Calculated properties

Crystal & Symmetry & Theory & Remark & Result \\
\hline
scandium chromium oxide (ScCrO₂) & P2/c, monoclinic & r2SCAN & - & largest atomic magnetic moment 2.98 μB; spontaneous magnetization 0.00 T; energy advantage of parallel spin alignment over the best alternative arrangement -299 meV per magnetic atom \\
Sn₂ZnAgTa₂TiGe & Pm, monoclinic & r2SCAN & the magnetic order is undecided & largest atomic magnetic moment 0.91 μB; spontaneous magnetization 0.00 T; absolute spin polarisation at the Fermi level 0.00 % \\
Yb2MoN4 & P21/c & r2SCAN & the magnetic order is undecided & largest atomic magnetic moment 0.85 μB; spontaneous magnetization 0.18 T; absolute spin polarisation at the Fermi level 98 %; energy advantage of parallel spin alignment over the best alternative arrangement -2 meV per magnetic atom \\
chromium niobium oxide (CrNb₅O₆) & P4/mmm, tetragonal & r2SCAN & - & largest atomic magnetic moment 2.21 μB; spontaneous magnetization 0.00 T; absolute spin polarisation at the Fermi level 0.00 %; energy advantage of parallel spin alignment over the best alternative arrangement -7 meV per magnetic atom \\
Os₃Fe₆ScY₂B₆ & R3̄m, rhombohedral & r2SCAN & - & largest atomic magnetic moment 2.16 μB; spontaneous magnetization 0.00 T; absolute spin polarisation at the Fermi level 0.00 %; energy advantage of parallel spin alignment over the best alternative arrangement -27 meV per magnetic atom \\
calcium chromium nitride (Ca₃CrN₃) & Cmcm, orthorhombic & r2SCAN & - & largest atomic magnetic moment 0.71 μB; spontaneous magnetization 0.00 T; energy advantage of parallel spin alignment over the best alternative arrangement -23 meV per magnetic atom \\
Sr3PtN2S2 & P-1 & r2SCAN & - & largest atomic magnetic moment 0.27 μB; spontaneous magnetization 0.00 T; absolute spin polarisation at the Fermi level 0.00 % \\
magnesium iridium oxide (MgIr₂O₆) & P321, trigonal & r2SCAN & - & largest atomic magnetic moment 0.53 μB; spontaneous magnetization 0.00 T; absolute spin polarisation at the Fermi level 0.00 %; energy advantage of parallel spin alignment over the best alternative arrangement -14 meV per magnetic atom \\